Calculated properties

Task: estimate the DFT (r2SCAN) result for a (411)-oriented surface of cubic Ca₃Ni₄Si₄ (calcium nickel silicide) [I4̄3m] (spin polarization neglected).
Answer: surface energy per unit area 1.37 J/m2

Task: estimate the DFT (r2SCAN) result for triclinic Na₂Mg₃Mo₄O₁₆ (sodium magnesium molybdenum oxide) [P1].
Answer: mean atomic volume 14.3 A^3/atom

Task: estimate the r2SCAN+rVV10 result for rhombohedral Ge₂Te₃ [R3̄].
Answer: rigidity modulus 11 GPa and Young's modulus 27 GPa

Q: What does r2SCAN with HSE06 band edges give for Hf on Sn's site in HfSnSi2O7 [C2] (remark: further charges may be stable)?
A: The ZPL energy for hole capture by the 0 charge state is 3.04 eV, the relaxation energy E_rel (hole capture, initial charge 0) is 1.02 eV, the mean phonon energy E_ph for capture of a hole by the 0 charge state is 53 meV, the classical energy barrier for hole capture by multiphonon emission at charge 0 is 0.99 eV, the emission peak energy for radiative hole capture in charge state 0 is 2.02 eV and the full width at half maximum of the emission band at 300 K for hole capture at charge 0 is 0.62 eV.

Task: estimate the DFT (r2SCAN) result for trigonal Ra₃Ga₃NbSi₂O₁₄ [P321].
Answer: closest Si–O contact distance 1.59 Å, closest Ga–O contact distance 1.82 Å, closest Nb–O contact distance 1.99 Å and closest Ra–O contact distance 2.78 Å

Task: estimate the r2SCAN+rVV10 result for La3SnS6 [Cmc21].
Answer: mean atoms-in-molecules (AIM) basin volume for La 21.2 Å3, mean atoms-in-molecules (AIM) basin volume for Sn 21.6 Å3 and mean atoms-in-molecules (AIM) basin volume for S 30.0 Å3

Q: What does DFT (r2SCAN) give for cubic Mn₃CoGe (manganese cobalt germanide) [P2₁3]?
A: The density is 7.35 g/cm³, the formation energy with respect to competing phases is 65 meV atom⁻¹, the cohesive energy per atom is 3.81 eV atom⁻¹ and the density of states at the Fermi level is 0.46 per eV per atom.

Q: What does r2SCAN+SOC give for orthorhombic K₂AuP (potassium gold phosphide) [Cmcm] (remark: The undoped crystal's own electrons and holes change the coefficient by 10 μV/K or more up to 10¹⁹ per cm³ at 900 K, and the second set's often at heavier doping and lower temperature too. Those values hang on the gap, and on giving electrons and holes the same relaxation time. r2SCAN usually makes a gap too narrow. HSE06 gives these bands a gap of 1.41 eV)?
A: The Seebeck coefficient at zero doping and 600 K with 1/τ(E) ∝ DOS(E) is -873 uV/K and the Seebeck coefficient at zero doping and 900 K with 1/τ(E) ∝ DOS(E) is -580 uV/K.